Crystal & Space group & Theory & Result \\
\hline
NbNiTe2 & Pmna & r2SCAN+rVV10 & theoretical density 7.42 g/cm^3; decomposition energy (negative if stable) -35 meV/atom; atomisation energy per atom 4.67 eV atom⁻¹; density of states at the Fermi energy 0.49 per eV per atom \\
stannite CuZn$_2$GaS$_4$ & - & r2SCAN+rVV10 & theoretical density 4.31 g/cm^3; decomposition energy (negative if stable) 3 meV/atom; atomisation energy per atom 3.68 eV atom⁻¹ \\
BaPdRhGe2 & I-4m2 & r2SCAN & theoretical density 7.415 g/cm^3; mean nearest-neighbour distance 2.665 Å; lattice parameter along the a axis 4.129 Å; cell parameter along the c axis 12.93 Å; average distance from the Pd site to its 4 nearest neighbors 2.462 Å \\
Zn$_2$TiMoN$_4$ & Pm, monoclinic & r2SCAN & theoretical density 6.17 g/cm^3; atomisation energy per atom 4.71 eV atom⁻¹ \\